| compound | symmetry | case | method | result |
|---|---|---|---|---|
| PaPtBe | P63/mmc | - | DFT (r2SCAN) | electric field gradient V<sub>zz</sub> at Be 0.63 ×10²¹ V/m²; EFG asymmetry (Be) 0.00; magnitude of C<sub>Q</sub>(Be) 0.803 MHz; highest nuclear quadrupole resonance frequency of beryllium 0.402 MHz |
| triclinic Li<sub>2</sub>Fe(PO<sub>4</sub>)<sub>2</sub> | P-1, No. 2 | - | r2SCAN+U | magnetization M 0.00 μB/atom |
| rhombohedral LiHF<sub>2</sub> | R-3m, No. 166 | - | DFT (r2SCAN) | centre of the most intense infrared absorption band 1518 cm-1; intensity of the strongest IR band 3646 km/mol; sum of IR intensities 5185 km/mol; highest infrared-active longitudinal optical mode frequency 2314 cm-1 |
| monoclinic K<sub>3</sub>La<sub>2</sub>ScSe<sub>6</sub> | C2/m, No. 12 | - | r2SCAN+rVV10 | average net Bader charge per K atom 0.80 e; average net Bader charge per La atom 1.85 e; average net Bader charge per Sc atom 1.84 e; average net Bader charge per Se atom -1.32 e |
| hexagonal WN(10-10)/cubic ScPtSb(100) stack | - | - | r2SCAN+rVV10 | shortest distance across the interface 2.17 Å; interface dipole (ID) 0.794 eV |
| rhombohedral RbClO<sub>3</sub> | R3m, No. 160 | - | DFT (r2SCAN) | electron polaron coupling constant α 6.54; valence-band Fröhlich constant 10.7; mean LO phonon frequency ω<sub>LO</sub> 26 meV |
| monoclinic CuPuGeTe<sub>3</sub> | P2<sub>1</sub>/m, No. 11 | - | r2SCAN+rVV10 | average net Bader charge per Cu atom 0.12 e; average net Bader charge per Pu atom 1.52 e; average net Bader charge per Ge atom 0.53 e; average net Bader charge per Te atom -0.72 e |
| Cu5Ga3 | Cmcm | - | DFT (r2SCAN) | ε<sub>2</sub>^inter(3 eV) 11; ε<sub>2</sub>^inter(5 eV) 7.6 |
| tetragonal CsAg<sub>5</sub>Te<sub>3</sub> | P4<sub>2</sub>/mnm, No. 136 | substitutional iodine on the tellurium site (ITe), site 4f at 0.4 0.4 0, in the growth that favours it most | r2SCAN+rVV10 with HSE06 band edges | formation energy at the VBM for charge state +1 0.49 eV; formation energy at the VBM for charge state 0 1.01 eV |
| orthorhombic Y<sub>3</sub>Ir<sub>3</sub>Sn | Cmcm, No. 63 | on the lattice of Y3Co3Sn | DFT (r2SCAN) | electronic density of states near the Fermi level (within about 0.4 eV) 0.605 states/eV per atom |
| cubic ordered AlSb<sub>0.75</sub>As<sub>0.25</sub> | P-43m, No. 215 | substitutional carbon on the antimony site (CSb) | r2SCAN+rVV10 with HSE06 band edges | trap level E<sub>t</sub> − E<sub>v</sub> (0/−) 0.06 eV; trap depth E<sub>c</sub> − E<sub>t</sub> (0/−) 1.36 eV |
| Sr2Zn3InGa4 | P-4m2 | - | DFT (r2SCAN) | N_4d(E<sub>F</sub>) of Sr in states/(eV·Sr atom) 0.31; N_3d(E<sub>F</sub>) of Zn in states/(eV·Zn atom) 0.012; N_5s(E<sub>F</sub>) of In in states/(eV·In atom) 0.031; N_5p(E<sub>F</sub>) of In in states/(eV·In atom) 0.15; N_4s(E<sub>F</sub>) of Ga in states/(eV·Ga atom) 0.039; N_4p(E<sub>F</sub>) of Ga in states/(eV·Ga atom) 0.40 |